1. GaNi15Cr4 in P4/mmm: r²SCAN ρλ figure of merit along the worst transport axis 27.3 ×10⁻¹⁶ Ω m², current spin polarisation P 31 %
2. Ga2Mg4Y in P42/mnm: r²SCAN ρλ figure of merit along the worst transport axis 18.7 ×10⁻¹⁶ Ω m²
3. Sn2PtIr in P-3m1: r²SCAN ρλ figure of merit along the worst transport axis 15.3 ×10⁻¹⁶ Ω m²
4. CrRh2Ir in Ama2: r²SCAN ρλ figure of merit along the worst transport axis 14.9 ×10⁻¹⁶ Ω m²
5. InZrSc2O in P4/mmm: r²SCAN ρλ figure of merit along the worst transport axis 18.4 ×10⁻¹⁶ Ω m², current spin polarisation P -31 %
6. Y2Rh2Sn in C2/c: r²SCAN ρλ figure of merit along the worst transport axis 30.2 ×10⁻¹⁶ Ω m²
7. Ga2Pt3Pd2 in C2/m: r²SCAN ρλ figure of merit along the worst transport axis 14.3 ×10⁻¹⁶ Ω m²
8. PtIr2Ni in P4mm: r²SCAN ρλ figure of merit along the worst transport axis 11.5 ×10⁻¹⁶ Ω m²
9. kingstonite (Rh3S4) in C2/m: r²SCAN ρλ figure of merit along the worst transport axis 87.9 ×10⁻¹⁶ Ω m²
10. Co3VSc2 in R-3m: r²SCAN ρλ figure of merit along the worst transport axis 12.0 ×10⁻¹⁶ Ω m²
11. SrZnSn in P63/mmc: r²SCAN ρλ figure of merit along the worst transport axis 201 ×10⁻¹⁶ Ω m²
12. Sc4SbTe3 in Cmmm: r2SCAN+rVV10 ρλ figure of merit along the worst transport axis 18.6 ×10⁻¹⁶ Ω m²
13. Al6Mn6Zr in Imm2: r²SCAN ρλ figure of merit along the worst transport axis 51.0 ×10⁻¹⁶ Ω m²
14. PtV2 in Fmmm: r²SCAN ρλ figure of merit along the worst transport axis 14.1 ×10⁻¹⁶ Ω m²
15. Fe3CrW2 in R-3m: r²SCAN ρλ figure of merit along the worst transport axis 14.7 ×10⁻¹⁶ Ω m²
16. Cu2AcYGe2 in P-3m1: r²SCAN ρλ figure of merit along the worst transport axis 62.2 ×10⁻¹⁶ Ω m²
17. AuIr2B2 in I4/mmm: r²SCAN ρλ figure of merit along the worst transport axis 156 ×10⁻¹⁶ Ω m²
18. HoRhIn in P-62m: r²SCAN ρλ figure of merit along the worst transport axis 25.1 ×10⁻¹⁶ Ω m²
19. V5W5Si6 in Amm2: r²SCAN ρλ figure of merit along the worst transport axis 29.7 ×10⁻¹⁶ Ω m²
20. Bi2Ca5Sb2 in Cmce: r2SCAN+rVV10 ρλ figure of merit along the worst transport axis 644 ×10⁻¹⁶ Ω m²
21. Sn2InPd in P21/m: r²SCAN ρλ figure of merit along the worst transport axis 13.9 ×10⁻¹⁶ Ω m²
22. Ga2Au8Cr in C2/m: r²SCAN ρλ figure of merit along the worst transport axis 18.8 ×10⁻¹⁶ Ω m², current spin polarisation P 0.0 %
23. SrScZn2Ga2 in P-3m1: r²SCAN ρλ figure of merit along the worst transport axis 28.8 ×10⁻¹⁶ Ω m²
24. Sr2RhIrGa4 in Amm2: r²SCAN ρλ figure of merit along the worst transport axis 31.8 ×10⁻¹⁶ Ω m²